{"formula": "tetragonal scheelite BVO", "sg": "I4₁/a, tetragonal", "case": "+0.8% biaxial strain parallel to (001)", "xc": "hybrid DFT (HSE06)", "(001) out-of-plane strain [%]": -0.857}
{"formula": "Ta7Mo", "sg": "P4/mmm", "case": "-1% biaxial strain in the (001) plane", "xc": "DFT (r2SCAN)", "(001) out-of-plane strain [%]": 1.137}